Task: estimate the r2SCAN + SOC result for conduction-band electrons in Cu2AuSbS4 [I-42m, tetragonal] (remark: The undoped crystal's own electrons and holes change the coefficient by 10 μV/K or more up to 10²⁰ per cm³ at 300 K, up to 10²⁰ at 600 K and up to 10²¹ at 900 K, and the second set's often at heavier doping and lower temperature too. Those values, of which some even have their sign reversed, hang on the overlap, and on giving electrons and holes the same relaxation time. r2SCAN can close a real gap. HSE06 gives these bands a gap of 0.34 eV).
Answer: Seebeck coefficient α for a doping density of 1e+18/cm³ at 900 K 24 μV K⁻¹, Seebeck coefficient α for a doping density of 1e+19/cm³ at 900 K 21 μV K⁻¹, Seebeck coefficient α for a doping density of 1e+20/cm³ at 900 K -10 μV K⁻¹ and Seebeck coefficient α for a doping density of 1e+21/cm³ at 900 K -81 μV K⁻¹

Q: What does HSE06 + SOC give for electrons in SnSiF6 [Fm-3m]?
A: The Seebeck coefficient α for a doping density of 1e+18/cm³ at 900 K is -723 μV K⁻¹, the Seebeck coefficient α for a doping density of 1e+19/cm³ at 900 K is -524 μV K⁻¹, the Seebeck coefficient α for a doping density of 1e+20/cm³ at 900 K is -328 μV K⁻¹ and the Seebeck coefficient α for a doping density of 1e+21/cm³ at 900 K is -143 μV K⁻¹.

Task: estimate the HSE06 + SOC result for hole carriers in TlHCO2 (thallous formate) [Pnna, orthorhombic].
Answer: Seebeck coefficient α for a doping density of 1e+18/cm³ at 900 K 707 μV K⁻¹, Seebeck coefficient α for a doping density of 1e+19/cm³ at 900 K 508 μV K⁻¹, Seebeck coefficient α for a doping density of 1e+20/cm³ at 900 K 311 μV K⁻¹ and Seebeck coefficient α for a doping density of 1e+21/cm³ at 900 K 126 μV K⁻¹

Task: estimate the HSE06 + SOC result for conduction-band electrons in ThOs4As12 [Im-3, cubic].
Answer: Seebeck coefficient α for a doping density of 1e+18/cm³ at 900 K 132 μV K⁻¹, Seebeck coefficient α for a doping density of 1e+19/cm³ at 900 K -368 μV K⁻¹, Seebeck coefficient α for a doping density of 1e+20/cm³ at 900 K -373 μV K⁻¹ and Seebeck coefficient α for a doping density of 1e+21/cm³ at 900 K -185 μV K⁻¹

Q: What does r2SCAN + SOC give for conduction-band electrons in ordered Ge0.25Si0.75O2 [P3_221, trigonal]?
A: The Seebeck coefficient α for a doping density of 1e+18/cm³ at 900 K is -558 μV K⁻¹, the Seebeck coefficient α for a doping density of 1e+19/cm³ at 900 K is -361 μV K⁻¹ and the Seebeck coefficient α for a doping density of 1e+20/cm³ at 900 K is -175 μV K⁻¹.

Q: What does r2SCAN + SOC give for hole carriers in AuInSnS3 [Cmcm, orthorhombic] (remark: The undoped crystal's own electrons and holes change the coefficient by 10 μV/K or more up to 10¹⁸ per cm³ at 900 K, and the second set's often at heavier doping and lower temperature too. Those values hang on the gap, and on giving electrons and holes the same relaxation time. r2SCAN usually makes a gap too narrow. HSE06 gives these bands a gap of 1.26 eV)?
A: The Seebeck coefficient α for a doping density of 1e+18/cm³ at 900 K is 407 μV K⁻¹, the Seebeck coefficient α for a doping density of 1e+19/cm³ at 900 K is 416 μV K⁻¹, the Seebeck coefficient α for a doping density of 1e+20/cm³ at 900 K is 229 μV K⁻¹ and the Seebeck coefficient α for a doping density of 1e+21/cm³ at 900 K is 96 μV K⁻¹.

Q: What does r2SCAN + SOC give for conduction-band electrons in SnTeSe4 [C2/m, monoclinic] (remark: The undoped crystal's own electrons and holes change the coefficient by 10 μV/K or more up to 10¹⁸ per cm³ at 300 K, up to 10¹⁹ at 600 K and up to 10²⁰ at 900 K, and the second set's often at heavier doping and lower temperature too. Those values hang on the gap, and on giving electrons and holes the same relaxation time. r2SCAN usually makes a gap too narrow. HSE06 gives these bands a gap of 0.47 eV)?
A: The Seebeck coefficient α for a doping density of 1e+18/cm³ at 900 K is -43 μV K⁻¹, the Seebeck coefficient α for a doping density of 1e+19/cm³ at 900 K is -78 μV K⁻¹, the Seebeck coefficient α for a doping density of 1e+20/cm³ at 900 K is -196 μV K⁻¹ and the Seebeck coefficient α for a doping density of 1e+21/cm³ at 900 K is -88 μV K⁻¹.